crystal	space group	functional	mean bond length between the In site and its 6 nearest neighbours [Å]
indium hafnium oxide (In2Hf2O7)	C2/m	DFT-HSE06	2.212